r²SCAN run on orthorhombic Dy3GaS6 (Cmc2_1) (remark: 4f levels left out) finished: ferroelectric switching barrier (upper bound) = 280 meV/atom, upper bound on the polar well depth = 280 meV/atom, upper limit of the intrinsic coercive field = 150 MV/cm, energy of the nonpolar reference structure relative to the polar phase = 280 meV/atom
r2SCAN+U run on triclinic O6TaTiV2 (P1) finished: ferroelectric switching barrier (upper bound) = 260 meV/atom